DFT results

Q: What does r2SCAN meta-GGA give for CeAg2In (Fm-3m)?
A: The energy of cohesion is 3.39 eV/atom, the DOS(EF) is 0.43 per eV per atom, the Sommerfeld constant without mass enhancement is 4.08 mJ/(mol K²) and the ρ is 8.60 g cm⁻³.